DFT results

formula	symmetry	case	theory	result
Sr2Pd6AlAs	R-3m	-	DFT-r2SCAN	formation energy relative to the convex hull 103 meV per atom; crystal binding energy relative to isolated atoms 4.16 eV per atom; Fermi-level density of states 0.11 per eV per atom; unenhanced Sommerfeld coefficient γ 2.6 mJ/(mol K²); mass density 7.20 g/cm3
Tl2ReTcS4	R-3	temperature: 300	self-consistent phonons (a learned potential corrected by r²SCAN+rVV10, on DFT's structure as the potential relaxed it when warm)	lattice vibrational entropy at room temperature (SCPH, ML force field corrected to r2SCAN) 278.4 J/(mol K); anharmonicity score at room temperature for classical nuclei from SCPH with an r²SCAN-corrected ML potential 0.18
La2SnSi	P2_1/m	-	DFT-r2SCAN	formation energy relative to the convex hull 42 meV per atom; crystal binding energy relative to isolated atoms 4.77 eV per atom; Fermi-level density of states 0.57 per eV per atom; unenhanced Sommerfeld coefficient γ 5.32 mJ/(mol K²); mass density 6.05 g/cm3; ΔEf with SOC -0.825 eV per atom
HfZrMoPd	P4mm	-	DFT-r2SCAN	formation energy relative to the convex hull 1 meV per atom; crystal binding energy relative to isolated atoms 5.88 eV per atom; Fermi-level density of states 0.63 per eV per atom; unenhanced Sommerfeld coefficient γ 5.92 mJ/(mol K²); mass density 10.71 g/cm3; ΔEf with SOC -0.430 eV per atom
NiAg2Al3	P3m1	in the unit cell of NiAg2In3	PBEsol+DMFT	coefficient of the T-linear term in the electronic heat capacity 6.186 mJ/(mol K²)
Zr2Fe2Ni5	C2/m	-	DFT-r2SCAN	formation energy relative to the convex hull 36 meV per atom; crystal binding energy relative to isolated atoms 5.20 eV per atom; Fermi-level density of states 0.56 per eV per atom; unenhanced Sommerfeld coefficient γ 11.88 mJ/(mol K²); mass density 8.28 g/cm3
Ag6In2Al	C2/c	-	DFT-r2SCAN	formation energy relative to the convex hull 66 meV per atom; crystal binding energy relative to isolated atoms 2.84 eV per atom; Fermi-level density of states 0.30 per eV per atom; unenhanced Sommerfeld coefficient γ 6.30 mJ/(mol K²); mass density 9.05 g/cm3
HfFe6Si6	P6/mmm	-	DFT-r2SCAN	formation energy relative to the convex hull 7 meV per atom; crystal binding energy relative to isolated atoms 5.17 eV per atom; Fermi-level density of states 0.35 per eV per atom; unenhanced Sommerfeld coefficient γ 10.7 mJ/(mol K²); mass density 6.97 g/cm3; ΔEf with SOC -0.368 eV per atom
ScPd4Al3	R-3m	-	DFT-r2SCAN	formation energy relative to the convex hull 29 meV per atom; crystal binding energy relative to isolated atoms 4.82 eV per atom; Fermi-level density of states 0.39 per eV per atom; unenhanced Sommerfeld coefficient γ 7.44 mJ/(mol K²); mass density 7.58 g/cm3
LaY2Sn7	Cmmm	-	DFT-r2SCAN	formation energy relative to the convex hull 33 meV per atom; crystal binding energy relative to isolated atoms 4.07 eV per atom; Fermi-level density of states 0.38 per eV per atom; unenhanced Sommerfeld coefficient γ 8.9 mJ/(mol K²); mass density 7.08 g/cm3; ΔEf with SOC -0.576 eV per atom
CuMnCr2O6	R3	-	r²SCAN+U	formation energy relative to the convex hull 24 meV per atom; Fermi-level density of states 0.11 per eV per atom; unenhanced Sommerfeld coefficient γ 2.6 mJ/(mol K²); mass density 5.47 g/cm3
Sr2Pt3GeSi4	P-4m2	-	DFT-r2SCAN	formation energy relative to the convex hull 40 meV per atom; crystal binding energy relative to isolated atoms 5.13 eV per atom; Fermi-level density of states 0.38 per eV per atom; unenhanced Sommerfeld coefficient γ 9.0 mJ/(mol K²); mass density 8.43 g/cm3; ΔEf with SOC -0.798 eV per atom
Hf2Ru5ZnB2	P4/mbm	-	DFT-r2SCAN	formation energy relative to the convex hull 0.0 meV per atom; crystal binding energy relative to isolated atoms 6.40 eV per atom; Fermi-level density of states 0.69 per eV per atom; unenhanced Sommerfeld coefficient γ 16.2 mJ/(mol K²); mass density 11.98 g/cm3; ΔEf with SOC -0.601 eV per atom
WMoC2	Imm2	-	DFT-r2SCAN	formation energy relative to the convex hull 17 meV per atom; crystal binding energy relative to isolated atoms 7.36 eV per atom; Fermi-level density of states 0.04 per eV per atom; unenhanced Sommerfeld coefficient γ 0.44 mJ/(mol K²); mass density 12.15 g/cm3; ΔEf with SOC -0.138 eV per atom
NbCrCo	Imma	-	DFT-r2SCAN	formation energy relative to the convex hull 120 meV per atom; crystal binding energy relative to isolated atoms 4.85 eV per atom; Fermi-level density of states 0.98 per eV per atom; unenhanced Sommerfeld coefficient γ 6.90 mJ/(mol K²); mass density 8.42 g/cm3
Ca2Rh5Ga2Sb	P4/mbm	-	DFT-r2SCAN	formation energy relative to the convex hull 25 meV per atom; crystal binding energy relative to isolated atoms 4.64 eV per atom; Fermi-level density of states 0.37 per eV per atom; unenhanced Sommerfeld coefficient γ 8.7 mJ/(mol K²); mass density 8.36 g/cm3; ΔEf with SOC -0.675 eV per atom
Pd3ZnB	Cc	-	DFT-r2SCAN	formation energy relative to the convex hull 51 meV per atom; crystal binding energy relative to isolated atoms 4.35 eV per atom; Fermi-level density of states 0.19 per eV per atom; unenhanced Sommerfeld coefficient γ 2.25 mJ/(mol K²); mass density 9.73 g/cm3
1T-VTe2	P-3m1	-	PBEsol+DMFT	coefficient of the T-linear term in the electronic heat capacity 17.868 mJ/(mol K²)
Cu6Cr3RhMo4O24	R-3	-	harmonic phonons (r²SCAN, with PBEsol+U's Born charges)	r2SCAN ratio of the top to the bottom of the first phonon gap (1 if gapless) 1.04; vibrational zero-point energy at the r²SCAN level 70.6 meV per atom; phonon entropy at 298 K calculated with r2SCAN 631 J/(mol K); harmonic heat capacity at 298 K by r2SCAN 707 J/(mol K)
Ba2Zn3Al2	C2/m	-	DFT-r2SCAN	formation energy relative to the convex hull 116 meV per atom; crystal binding energy relative to isolated atoms 2.40 eV per atom; Fermi-level density of states 0.57 per eV per atom; unenhanced Sommerfeld coefficient γ 9.45 mJ/(mol K²); mass density 4.97 g/cm3
La2Pt4ZnSn3	P-4m2	-	DFT-r2SCAN	formation energy relative to the convex hull 25 meV per atom; crystal binding energy relative to isolated atoms 5.13 eV per atom; Fermi-level density of states 0.51 per eV per atom; unenhanced Sommerfeld coefficient γ 12.1 mJ/(mol K²); mass density 11.16 g/cm3; ΔEf with SOC -0.921 eV per atom
ScHfS3	P2_1/m	-	DFT-r2SCAN	formation energy relative to the convex hull 62 meV per atom; crystal binding energy relative to isolated atoms 5.78 eV per atom; Fermi-level density of states 0.54 per eV per atom; unenhanced Sommerfeld coefficient γ 6.35 mJ/(mol K²); mass density 5.06 g/cm3; ΔEf with SOC -1.928 eV per atom
Mo5Rh4Pd	P4/mmm	-	DFT-r2SCAN	formation energy relative to the convex hull 28 meV per atom; crystal binding energy relative to isolated atoms 5.54 eV per atom; Fermi-level density of states 0.58 per eV per atom; unenhanced Sommerfeld coefficient γ 13.8 mJ/(mol K²); mass density 11.36 g/cm3
Ga2TeS2	Cc	-	r²SCAN+rVV10	constant-volume heat capacity at 50 K 38.5 J/(mol K); constant-volume heat capacity at 100 K 73.0 J/(mol K); constant-volume heat capacity at 200 K 104.0 J/(mol K); constant-volume heat capacity at 298 K 114.0 J/(mol K); constant-volume heat capacity at 600 K 122.0 J/(mol K); constant-volume heat capacity at 1000 K 123.5 J/(mol K)
Sc8Co2Sn	C2/m	-	DFT-r2SCAN	formation energy relative to the convex hull 85 meV per atom; crystal binding energy relative to isolated atoms 4.30 eV per atom; Fermi-level density of states 0.73 per eV per atom; unenhanced Sommerfeld coefficient γ 18.9 mJ/(mol K²); mass density 4.19 g/cm3; ΔEf with SOC -0.213 eV per atom
Rh2OS2	Pbcn	-	PET-MAD, harmonic, at constant volume, on a structure that the potential relaxed and DFT didn't	harmonic phonon heat capacity at 298 K calculated with a machine-learned potential 103.0 J/(mol K)
MgNi14Ir	Amm2	-	DFT-r2SCAN	formation energy relative to the convex hull 71 meV per atom; crystal binding energy relative to isolated atoms 4.61 eV per atom; Fermi-level density of states 1.11 per eV per atom; unenhanced Sommerfeld coefficient γ 42.1 mJ/(mol K²); mass density 9.70 g/cm3; ΔEf with SOC 0.016 eV per atom
PdMn7	Fm-3m	-3% biaxial strain in the (001) plane	PBEsol+DMFT	coefficient of the T-linear term in the electronic heat capacity 64.680 mJ/(mol K²)
HfTi2AlN	Cmcm	-	DFT-r2SCAN	formation energy relative to the convex hull 0.0 meV per atom; crystal binding energy relative to isolated atoms 5.90 eV per atom; Fermi-level density of states 0.45 per eV per atom; unenhanced Sommerfeld coefficient γ 5.35 mJ/(mol K²); mass density 7.10 g/cm3; ΔEf with SOC -1.076 eV per atom
layered double perovskite Cs4CdSb2Cl12	-	-	r²SCAN+rVV10	phonon contribution to the entropy (T = 50 K) 196 J/(mol K); phonon contribution to the entropy (T = 100 K) 418 J/(mol K); phonon contribution to the entropy (T = 200 K) 703 J/(mol K); phonon contribution to the entropy (T = 298 K) 884 J/(mol K); phonon contribution to the entropy (T = 600 K) 1208 J/(mol K); phonon contribution to the entropy (T = 1000 K) 1450 J/(mol K)
Rh3Sn	P6_3/mmc	-	PBEsol+DMFT	coefficient of the T-linear term in the electronic heat capacity 10.108 mJ/(mol K²)
Sc6RhCu5	Cmmm	-	DFT-r2SCAN	formation energy relative to the convex hull 3 meV per atom; crystal binding energy relative to isolated atoms 4.49 eV per atom; Fermi-level density of states 0.65 per eV per atom; unenhanced Sommerfeld coefficient γ 18.5 mJ/(mol K²); mass density 5.65 g/cm3